DFT results

According to GGA-PBE, Zr2CN (R-3m, #166) has a cell volume V (hexagonal axes) of 151.4 Å³ and a number of atoms in the cell of 12. At the GGA-PBEsol level, Pd5ZrSc4 (P4/mmm, #123) shows a cell volume V of 175.2 Å³ and a number of formula units Z of 1. At the HSE06 level, GaSc2P (Cmcm, #63) shows a cell volume V (Z = 4) of 311.7 Å³. At the HSEsol level, Cd2RaAs2 (P-3m1, #164) shows a cell volume V (Z = 1) of 138.7 Å³. According to r²SCAN, CaSiN2 (I-42d, #122) has a cell volume V of 191.7 Å³ and a number of formula units Z of 4. At the HSE06 level, Cs2HAuCl6 (I4/mmm, #139) shows a cell volume V (Z = 2) of 609.9 Å³ and a volume per atom of 30.50 Å³. At the PET-OMAD-S (machine-learned potential) level, Hg4SeTe3 (P-4m2) shows a cell volume V (8 atoms) of 265.2 Å³ and a volume per atom of 33.14 Å³. According to MACE-MPA-0 (machine-learned potential), AlGaIn4As6 (P3m1, #156) has a cell volume V of 331.6 Å³ and a number of atoms in the cell of 12. At the GGA-PBEsol level, Sr8IrRu3 (Pm-3m) shows a cell volume V (Z = 1) of 361.3 Å³. According to HSE06, ordered Ba0.5Sr0.5Ga2 (F-43m, #216) has a cell volume V (24 atoms) of 579.8 Å³. According to GGA-PBEsol, CdAg4Sc5 (P4/mmm, #123) has a cell volume V of 197.3 Å³ and a number of atoms in the cell of 10. According to MACE-MPA-0 (machine-learned potential), Ca2Pd3Cu (R-3m) has a cell volume V (hexagonal axes, 18 atoms) of 338.8 Å³ and a volume per atom of 18.82 Å³.